## tetragonal Ca-Bi compound Ca11Bi10 (space group I4/mmm, no. 139)
r2SCAN+rVV10 results
cell volume V (84 atoms): 2639 Å³

## SrAlSiN3 (space group Cc)
r2SCAN meta-GGA results
cell volume V: 293.3 Å³
number of atoms in the cell: 24

## monoclinic tungsten telluride W2Te (space group C2/m, no. 12)
r2SCAN meta-GGA results
cell volume V: 476.4 Å³
number of atoms in the cell: 24

## ThAl (space group Cmcm)
r2SCAN meta-GGA results
cell volume V: 216.1 Å³
number of formula units Z: 4

## tetragonal indium gallium arsenide InGa4As5 (space group I-4m2, no. 119)
r2SCAN+D4 results
cell volume V: 471.1 Å³
number of formula units Z: 2

## α-CdSO4 (space group Pmn21)
optB88-vdW results
cell volume V: 148.7 Å³
number of atoms in the cell: 12

## tetragonal tantalum niobium selenide TaNbSe5 (space group I4mm, no. 107)
GGA-PBEsol results
cell volume V (Z = 2): 544.4 Å³
volume per atom: 38.89 Å³

## rhombohedral barium palladium nickel silicide BaPdNiSi (space group R3m, no. 160)
r2SCAN+rVV10 results
cell volume V (hexagonal axes, Z = 3): 251.1 Å³

## CsInP2S6 (space group Imm2)
GGA-PBE results
cell volume V (20 atoms): 632.6 Å³

## cubic Lu-Y-Os-Au compound LuYOsAu (space group F-43m, no. 216)
GGA-PBEsol results
cell volume V: 317.1 Å³
number of formula units Z: 4

## trigonal Ba6CaNi2W3O18 (space group P-3m1, no. 164)
r2SCAN meta-GGA results
cell volume V: 411.0 Å³
number of formula units Z: 1

## elpasolite K2NaScF6 (space group Fm-3m)
HSE06 hybrid DFT results
cell volume V (Z = 4): 618.0 Å³